First-principles data

Crystal & Space group & Functional & Remark & net magnetic moment μ [Bohr magnetons per atom] \\
\hline
CsAuP & Cmce & r2SCAN+rVV10 & - & 0.00 \\
V$_3$Li$_2$O$_7$ & P1 & r2SCAN & - & 0.00 \\
AcPdBi & P63mc & PBEsol & - & 0.00 \\
Rb3As & P63/mmc & r2SCAN & - & 0.00 \\
Au$_2$LiNaGe$_2$ & Imm2 & r2SCAN & - & 0.00 \\
KBePO4 & P63 & r2SCAN & - & 0.00 \\
NO$_2$AgF$_4$ & P$\bar{1}$ & r2SCAN+rVV10 & - & 0.00 \\
Lu2ON & R-3m & r2SCAN & - & 0.00 \\
Au$_4$BaNa & P6/mmm & r2SCAN & - & 0.00 \\
CuLuB$_4$ & Cmmm & r2SCAN & - & 0.00 \\
Al$_2$EuH$_8$ & I$\bar{4}$ & r2SCAN & - & 0.64 \\
palladium cobaltate & P6$_3$/mmc & r2SCAN & the magnetic order is undecided & 0.02 \\